crystal; space group; theory; electric field gradient (EFG) V_zz at chromium nuclei [×10²¹ V/m²]; electric field gradient (EFG) V_zz at germanium nuclei [×10²¹ V/m²]; asymmetry parameter η of the Ge EFG tensor; unsigned quadrupole coupling constant (QCC) of Ge [MHz]; max. NQR freq. (Ge) [MHz]
CrGeMn2Se6; R3, #146; DFT (r2SCAN); -0.01; 1.24; 0.00; 5.90; 0.983